At the r²SCAN level, β-GaO<sub>2</sub>H (temp. 600 K) shows a lattice thermal conductivity (a) of 7.8 W/(m K), a lattice thermal conductivity (b) of 4.6 W/(m K) and a lattice thermal conductivity (c) of 4.9 W/(m K).
According to r²SCAN, Mg<sub>2</sub>CaS<sub>3</sub> in P-3m1 (temp. 600 K) has a lattice thermal conductivity of 3.9 W/(m K), an isotopically pure lattice thermal conductivity of 4.0 W/(m K), a lattice thermal conductivity in 100 nm grains of 3.4 W/(m K), a lattice thermal diffusivity of 1.9 mm²/s, an isochoric heat capacity of 2.09 MJ/(m³ K) and a heat capacity weighted anharmonic linewidth percent of frequency of 4.0.
At the r²SCAN level, Ca<sub>2</sub>SrS<sub>3</sub> in Immm (temp. 600 K) shows a lattice thermal conductivity of 4.3 W/(m K), an isotopically pure lattice thermal conductivity of 4.4 W/(m K), a lattice thermal conductivity in 100 nm grains of 3.0 W/(m K), a lattice thermal diffusivity of 2.6 mm²/s, an isochoric heat capacity of 1.65 MJ/(m³ K) and a heat capacity weighted anharmonic linewidth percent of frequency of 2.6.
At the r²SCAN level, AlGaMgS<sub>4</sub> in I-4 (temp. 600 K) shows a lattice thermal conductivity (a) of 4.7 W/(m K), a lattice thermal conductivity (b) of 4.7 W/(m K) and a lattice thermal conductivity (c) of 6.6 W/(m K).
At the r²SCAN level, Mn2CrVSe6 in R3 (at 600 K) (remark: metallic, and in good metals electrons carry most of the heat; the lattice part leaves out scattering by electrons, so may be too high) shows a lattice thermal conductivity of 2.4 W/(m K), an isotopically pure lattice thermal conductivity of 2.4 W/(m K), a lattice thermal conductivity in 100 nm grains of 1.9 W/(m K), a lattice thermal diffusivity of 1.2 mm²/s, an isochoric heat capacity of 1.99 MJ/(m³ K) and a heat capacity weighted anharmonic linewidth percent of frequency of 2.9.
At the r2SCAN+U level, BaNiP<sub>2</sub>O<sub>8</sub> in P-3 (temp. 300 K) shows a lattice thermal conductivity of 4.8 W/(m K), an isotopically pure lattice thermal conductivity of 4.8 W/(m K), a lattice thermal conductivity in 100 nm grains of 3.5 W/(m K), a lattice thermal diffusivity of 2.2 mm²/s, an isochoric heat capacity of 2.23 MJ/(m³ K) and a heat capacity weighted anharmonic linewidth percent of frequency of 2.0.
At the r2SCAN+U level, AgFeSe<sub>2</sub>O<sub>8</sub> in C2/m (temp. 300 K) shows a lattice thermal conductivity of 1.2 W/(m K), an isotopically pure lattice thermal conductivity of 1.2 W/(m K), a lattice thermal conductivity in 100 nm grains of 1.1 W/(m K) and an isochoric heat capacity of 2.26 MJ/(m³ K).
According to r²SCAN, RhVO4 in Cmcm (at 600 K) has a lattice thermal conductivity of 15 W/(m K), an isotopically pure lattice thermal conductivity of 15 W/(m K), a lattice thermal conductivity in 100 nm grains of 8.8 W/(m K), a lattice thermal diffusivity of 4.8 mm²/s, an isochoric heat capacity of 3.11 MJ/(m³ K) and a heat capacity weighted anharmonic linewidth percent of frequency of 1.7.
At the r2SCAN+rVV10 level, ordered BaTe<sub>0.5</sub>S<sub>0.5</sub> in R-3m (temp. 300 K) shows a lattice thermal conductivity of 3.5 W/(m K), an isotopically pure lattice thermal conductivity of 3.5 W/(m K), a lattice thermal conductivity in 100 nm grains of 2.5 W/(m K), a lattice thermal diffusivity of 3.2 mm²/s, an isochoric heat capacity of 1.08 MJ/(m³ K) and a heat capacity weighted anharmonic linewidth percent of frequency of 1.9.
According to r2SCAN+U, Na2CrF4 in P21/c (at 300 K) has a lattice thermal conductivity (a) of 2.1 W/(m K), a lattice thermal conductivity (b) of 1.8 W/(m K) and a lattice thermal conductivity (c) of 1.8 W/(m K).
According to r²SCAN, OsPS in P2<sub>1</sub>/c (temp. 300 K) has a lattice thermal conductivity (a) of 40 W/(m K), a lattice thermal conductivity (b) of 38 W/(m K) and a lattice thermal conductivity (c) of 44 W/(m K).
According to r²SCAN, CuBiO<sub>3</sub> in P2<sub>1</sub>/c (temp. 600 K) has a lattice thermal conductivity (a) of 1.8 W/(m K), a lattice thermal conductivity (b) of 2.3 W/(m K) and a lattice thermal conductivity (c) of 1.0 W/(m K).